DFT results

Crystal & Space group & Functional & Lowest ω$_{opt}$(Γ) (< 0 if imaginary) [cm⁻¹] & Mean linear expansion coefficient α at room temperature [×10⁻⁶ K⁻¹] & Average Grüneisen parameter at room temperature & Constant-pressure heat capacity (Cp) at room temperature [J/(mol K)] & S(298.15 K) [J/(mol K)] \\
\hline
Ba3BiO & Pm-3m & r2SCAN & 64.13 & 16.94 & 1.637 & 126.05 & 239.20 \\
barium strontium silicide BaSrSi & Pnma, orthorhombic & r2SCAN & 44.62 & 15.80 & 1.243 & 73.83 & 131.19 \\